Calculated properties

Al3Zr4 [No. 191]; r²SCAN (remark: metallic, and in good metals electrons carry most of the heat); Wiedemann–Franz estimate of κ_e at T = 300 K: 32 W/mK; Pugh's ratio B/G: 1.30; speed of longitudinal sound waves: 6.52 km/s; speed of sound (transverse waves): 4.02 km/s; mean sound velocity v_m: 4.43 km/s; Debye temperature θ_D: 488 K; glass limit of κ_lat: 1.1 W/mK